{"formula": "V8Os8Ir8Zn8H", "sg": "Imm2", "case": "no spin", "xc": "r²SCAN", "volume per atom [Å³ per atom]": 13}
{"formula": "RbTlMgCl₆", "sg": "P312, trigonal", "xc": "r2SCAN+rVV10", "volume per atom [Å³ per atom]": 30}
{"formula": "InNaO", "sg": "Pmmm, orthorhombic", "case": "under an applied pressure of 2.5 GPa", "xc": "r²SCAN", "volume per atom [Å³ per atom]": 16}
{"formula": "TaMo₇", "sg": "P4/mmm, tetragonal", "xc": "r²SCAN", "volume per atom [Å³ per atom]": 16}
{"formula": "AuTl2Sn3", "sg": "P-3m1", "xc": "r²SCAN", "volume per atom [Å³ per atom]": 28}
{"formula": "Zr2Ta4Mo2SiGe3", "sg": "C2", "xc": "r²SCAN", "volume per atom [Å³ per atom]": 17}
{"formula": "WMoSSe3", "sg": "P21/m", "case": "at 0.5 GPa", "xc": "r2SCAN+D3(BJ)", "volume per atom [Å³ per atom]": 20}
{"formula": "Gd₃NbO₇", "sg": "C222₁, orthorhombic", "xc": "r²SCAN", "volume per atom [Å³ per atom]": 14}
{"formula": "Cu₂InGaS₄", "sg": "I-4, tetragonal", "xc": "PET-OMAD-S+D3(BJ) (machine-learned potential)", "volume per atom [Å³ per atom]": 19}
{"formula": "Ti5W4Al", "sg": "P4/mmm", "xc": "HSE06", "volume per atom [Å³ per atom]": 16}
{"formula": "Ni₃CuAl₂", "sg": "P3m1, trigonal", "xc": "mBEEF", "volume per atom [Å³ per atom]": 12}
{"formula": "BaCa3Pb8", "sg": "R32", "xc": "r²SCAN", "volume per atom [Å³ per atom]": 37}